Simulation summary

With DFT-LDA, we obtain for MnTe2 (space group P-3m1) a cell volume (Z = 1) of 70.68 Å³.
Calculations on SnCd$_{4}$SeTe$_{4}$ (space group R3m, No. 160) with r2SCAN meta-GGA yield a cell volume (hexagonal axes, 30 atoms) of 1071 Å³ and a volume per atom of 35.70 Å³.